r2SCAN run on tetragonal Ca2AgGa6Sn in P-4m2, No. 115 finished: 5s orbital population per Sn atom (occupied states) = 1.3, normalized first moment of the occupied Sn 5s projected density of states about E_F = -8.22 eV, 5p orbital population per Sn atom (occupied states) = 2.8, normalized first moment of the occupied Sn 5p projected density of states about E_F = -3.92 eV
r2SCAN run on monoclinic K3Gd(BH4)6 in P21/c, No. 14 finished: 2p orbital population per B atom (occupied states) = 2.8, boron 2p band centre (filled states only, valence band top at zero) = -1.06 eV, 1s orbital population per H atom (occupied states) = 1.0, hydrogen 1s band centre (filled states only, valence band top at zero) = -2.26 eV
r2SCAN run on monoclinic Sc4GeTe2Se in P2/m, No. 10 finished: 5s orbital population per Te atom (occupied states) = 1.7, normalized first moment of the occupied Te 5s projected density of states about E_F = -12.46 eV, 5p orbital population per Te atom (occupied states) = 4.7, normalized first moment of the occupied Te 5p projected density of states about E_F = -4.06 eV, 4p orbital population per Se atom (occupied states) = 4.8, normalized first moment of the occupied Se 4p projected density of states about E_F = -5.08 eV
r2SCAN run on rhombohedral La2MnIr3 in R-3m, No. 166 finished: 5d orbital population per La atom (occupied states) = 2.4, normalized first moment of the occupied La 5d projected density of states about E_F = -2.95 eV, 4f orbital population per La atom (occupied states) = 0.3, normalized first moment of the occupied La 4f projected density of states about E_F = -2.13 eV, 3d orbital population per Mn atom (occupied states) = 5.5, normalized first moment of the occupied Mn 3d projected density of states about E_F = -2.98 eV
r2SCAN+rVV10 run on BaMo3Te3 in P63/m finished: 5p orbital population per Te atom (occupied states) = 4.6, normalized first moment of the occupied Te 5p projected density of states about E_F = -4.15 eV
r2SCAN+rVV10 run on TlPbRuCl6 in P-31c finished: 4d orbital population per Ru atom (occupied states) = 6.6, ruthenium 4d band centre (filled states only, valence band top at zero) = -2.56 eV, 3p orbital population per Cl atom (occupied states) = 5.4, chlorine 3p band centre (filled states only, valence band top at zero) = -3.56 eV
r2SCAN run on orthorhombic NiSbF in Pmmn, No. 59 finished: 2p orbital population per F atom (occupied states) = 5.6, normalized first moment of the occupied F 2p projected density of states about E_F = -4.98 eV
r2SCAN+U run on betaI-lithium cobalt silicate finished: 3d orbital population per Co atom (occupied states) = 7.2, cobalt 3d band centre (filled states only, valence band top at zero) = -2.36 eV, 3p orbital population per Si atom (occupied states) = 0.9, silicon 3p band centre (filled states only, valence band top at zero) = -4.77 eV, 2p orbital population per O atom (occupied states) = 5.3, oxygen 2p band centre (filled states only, valence band top at zero) = -3.18 eV